formula  space group  method  result
K2Li4AsP  Pmm2  DFT-r2SCAN  principal component of the electric field gradient at the arsenic site 6.94 ×10²¹ V/m²; electric field gradient asymmetry η at the arsenic nucleus 0.62; magnitude of CQ(As) 52.2 MHz; highest-frequency As NQR line 27.7 MHz; principal component of the electric field gradient at the phosphorus site 2.63 ×10²¹ V/m²; electric field gradient asymmetry η at the phosphorus nucleus 0.32
LuMo6S8  R-3  DFT-r2SCAN  principal component of the electric field gradient at the lutetium site -26.4 ×10²¹ V/m²; electric field gradient asymmetry η at the lutetium nucleus 0.00; magnitude of CQ(Lu) 2232 MHz; highest-frequency Lu NQR line 478 MHz; principal component of the electric field gradient at the molybdenum site 3.86 ×10²¹ V/m²; electric field gradient asymmetry η at the molybdenum nucleus 0.65
Ni2RhZnN  P4/mmm  DFT-r2SCAN  principal component of the electric field gradient at the nickel site 4.59 ×10²¹ V/m²; electric field gradient asymmetry η at the nickel nucleus 0.77; magnitude of CQ(Ni) 18.0 MHz; highest-frequency Ni NQR line 9.85 MHz; principal component of the electric field gradient at the rhodium site 3.05 ×10²¹ V/m²; electric field gradient asymmetry η at the rhodium nucleus 0.00
CaY2Zn3  P4/mmm  DFT-r2SCAN  principal component of the electric field gradient at the calcium site -1.36 ×10²¹ V/m²; electric field gradient asymmetry η at the calcium nucleus 0.00; magnitude of CQ(Ca) 1.35 MHz; highest-frequency Ca NQR line 0.288 MHz; principal component of the electric field gradient at the yttrium site 1.57 ×10²¹ V/m²; electric field gradient asymmetry η at the yttrium nucleus 0.00
V8Mn2Fe  C2/m  DFT-r2SCAN  principal component of the electric field gradient at the manganese site 0.74 ×10²¹ V/m²; electric field gradient asymmetry η at the manganese nucleus 0.27; magnitude of CQ(Mn) 5.93 MHz; highest-frequency Mn NQR line 1.75 MHz; principal component of the electric field gradient at the iron site 2.32 ×10²¹ V/m²; electric field gradient asymmetry η at the iron nucleus 0.37
SrZnV(PO4)2  P-1  r2SCAN+U  principal component of the electric field gradient at the strontium site -7.77 ×10²¹ V/m²; electric field gradient asymmetry η at the strontium nucleus 0.66; magnitude of CQ(Sr) 57.3 MHz; highest-frequency Sr NQR line 9.20 MHz; principal component of the electric field gradient at the zinc site -6.11 ×10²¹ V/m²; electric field gradient asymmetry η at the zinc nucleus 0.35
Tc3Pt  P63/mmc  DFT-r2SCAN  principal component of the electric field gradient at the technetium site -3.59 ×10²¹ V/m²; electric field gradient asymmetry η at the technetium nucleus 0.54; magnitude of CQ(Tc) 11.2 MHz; highest-frequency Tc NQR line 1.82 MHz
LaAg2  Cmcm  DFT-r2SCAN  principal component of the electric field gradient at the lanthanum site -9.29 ×10²¹ V/m²; electric field gradient asymmetry η at the lanthanum nucleus 0.45; magnitude of CQ(La) 46.3 MHz; highest-frequency La NQR line 9.72 MHz; principal component of the electric field gradient at the silver site 4.43 ×10²¹ V/m²; electric field gradient asymmetry η at the silver nucleus 0.12
LaNiBC  P4/nmm  DFT-r2SCAN  principal component of the electric field gradient at the lanthanum site 8.38 ×10²¹ V/m²; electric field gradient asymmetry η at the lanthanum nucleus 0.00; magnitude of CQ(La) 41.7 MHz; highest-frequency La NQR line 8.94 MHz; principal component of the electric field gradient at the nickel site 0.76 ×10²¹ V/m²; electric field gradient asymmetry η at the nickel nucleus 0.00
ZrNiPdAl5  I4mm  DFT-r2SCAN  principal component of the electric field gradient at the zirconium site -2.44 ×10²¹ V/m²; electric field gradient asymmetry η at the zirconium nucleus 0.00; magnitude of CQ(Zr) 10.4 MHz; highest-frequency Zr NQR line 3.11 MHz; principal component of the electric field gradient at the nickel site -1.10 ×10²¹ V/m²; electric field gradient asymmetry η at the nickel nucleus 0.00
Ta2Pd8Al  Immm  DFT-r2SCAN  principal component of the electric field gradient at the tantalum site -13.5 ×10²¹ V/m²; electric field gradient asymmetry η at the tantalum nucleus 0.61; magnitude of CQ(Ta) 1034 MHz; highest-frequency Ta NQR line 213 MHz; principal component of the electric field gradient at the aluminum site 1.78 ×10²¹ V/m²; electric field gradient asymmetry η at the aluminum nucleus 0.88
Ba2AgGaSe5  Cmc21  r2SCAN+rVV10  principal component of the electric field gradient at the silver site 9.71 ×10²¹ V/m²; electric field gradient asymmetry η at the silver nucleus 0.17; principal component of the electric field gradient at the gallium site -5.89 ×10²¹ V/m²; electric field gradient asymmetry η at the gallium nucleus 0.15; magnitude of CQ(Ga) 24.4 MHz; highest-frequency Ga NQR line 12.2 MHz
CaHfSb  P4/nmm  r2SCAN+rVV10  principal component of the electric field gradient at the calcium site -1.72 ×10²¹ V/m²; electric field gradient asymmetry η at the calcium nucleus 0.00; magnitude of CQ(Ca) 1.70 MHz; highest-frequency Ca NQR line 0.364 MHz; principal component of the electric field gradient at the hafnium site 11.5 ×10²¹ V/m²; electric field gradient asymmetry η at the hafnium nucleus 0.00
La4AgN2  Cmcm  DFT-r2SCAN  principal component of the electric field gradient at the silver site 12.0 ×10²¹ V/m²; electric field gradient asymmetry η at the silver nucleus 0.40; principal component of the electric field gradient at the nitrogen site 1.37 ×10²¹ V/m²; electric field gradient asymmetry η at the nitrogen nucleus 0.22; magnitude of CQ(N) 0.678 MHz; highest-frequency N NQR line 0.545 MHz
LaYRu4P4  P4/mmm  DFT-r2SCAN  principal component of the electric field gradient at the ruthenium site 1.74 ×10²¹ V/m²; electric field gradient asymmetry η at the ruthenium nucleus 0.63; magnitude of CQ(Ru) 19.4 MHz; highest-frequency Ru NQR line 5.45 MHz
Y2PdAuGa4  Amm2  DFT-r2SCAN  principal component of the electric field gradient at the palladium site 3.36 ×10²¹ V/m²; electric field gradient asymmetry η at the palladium nucleus 0.94; magnitude of CQ(Pd) 53.6 MHz; highest-frequency Pd NQR line 14.3 MHz
CaAg2MgF6  P21/c  DFT-r2SCAN  principal component of the electric field gradient at the magnesium site 0.20 ×10²¹ V/m²; electric field gradient asymmetry η at the magnesium nucleus 0.82; magnitude of CQ(Mg) 0.986 MHz; highest-frequency Mg NQR line 0.269 MHz
TiRuIr6  P4/mmm  DFT-r2SCAN  principal component of the electric field gradient at the titanium site -0.27 ×10²¹ V/m²; electric field gradient asymmetry η at the titanium nucleus 0.00; magnitude of CQ(Ti) 1.63 MHz; highest-frequency Ti NQR line 0.349 MHz; principal component of the electric field gradient at the ruthenium site 3.06 ×10²¹ V/m²; electric field gradient asymmetry η at the ruthenium nucleus 0.00
Na2MgHf2Te6  C2/m  r2SCAN+rVV10  principal component of the electric field gradient at the sodium site 0.132 ×10²¹ V/m²; electric field gradient asymmetry η at the sodium nucleus 0.68; magnitude of CQ(Na) 0.331 MHz; highest-frequency Na NQR line 0.178 MHz; principal component of the electric field gradient at the magnesium site -0.35 ×10²¹ V/m²; electric field gradient asymmetry η at the magnesium nucleus 0.45
SrCu2Al3  Cmcm  DFT-r2SCAN  principal component of the electric field gradient at the strontium site -3.10 ×10²¹ V/m²; electric field gradient asymmetry η at the strontium nucleus 0.73; magnitude of CQ(Sr) 22.9 MHz; highest-frequency Sr NQR line 3.64 MHz; principal component of the electric field gradient at the copper site -1.89 ×10²¹ V/m²; electric field gradient asymmetry η at the copper nucleus 0.47
Sc5SeS4  Immm  DFT-r2SCAN  principal component of the electric field gradient at the selenium site 2.17 ×10²¹ V/m²; electric field gradient asymmetry η at the selenium nucleus 0.98
Ti10NiSnSb4  I422  DFT-r2SCAN  principal component of the electric field gradient at the nickel site 3.16 ×10²¹ V/m²; electric field gradient asymmetry η at the nickel nucleus 0.00; magnitude of CQ(Ni) 12.4 MHz; highest-frequency Ni NQR line 6.20 MHz; principal component of the electric field gradient at the tin site 3.10 ×10²¹ V/m²; electric field gradient asymmetry η at the tin nucleus 0.00
Co5Al  Cmmm  DFT-r2SCAN  principal component of the electric field gradient at the aluminum site -0.25 ×10²¹ V/m²; electric field gradient asymmetry η at the aluminum nucleus 0.59; magnitude of CQ(Al) 0.885 MHz; highest-frequency Al NQR line 0.251 MHz
KPuCl5  C2/c  r2SCAN+U  principal component of the electric field gradient at the potassium site -0.42 ×10²¹ V/m²; electric field gradient asymmetry η at the potassium nucleus 0.41; magnitude of CQ(K) 0.616 MHz; highest-frequency K NQR line 0.317 MHz